Computed values

1. Ca12Al14O33 (C12A7) (space group I-4, #82): LDA volume of the unit cell 1654 Å³, number of formula units Z 2, volume per atom 14.02 Å³
2. Cu2RhO6Se (space group C2/c, #15): r²SCAN+U unit cell volume (Z = 4) 444.4 Å³, volume per atom 11.11 Å³
3. BeMgSi (space group F-43m, #216): r2SCAN unit-cell volume (12 atoms) 179.5 Å³
4. Hf2TiSb (space group I-4): r2SCAN cell volume 672.3 Å³, number of atoms in the cell 32
5. Ga3InB2P6 (space group C2, #5): r2SCAN unit cell volume 424.6 Å³, number of formula units Z 2, volume per atom 17.69 Å³
6. TiGe3 (space group I4/mmm, #139): PBEsol cell volume (8 atoms) 132.1 Å³
7. Cu2Co2MoZr3 (space group P4mm, #99): r2SCAN volume of the unit cell 125.2 Å³, number of formula units Z 1
8. Al2Mg3Se6 (space group R-3m, #166): r²SCAN+rVV10 unit cell volume (hexagonal axes, 33 atoms) 746.5 Å³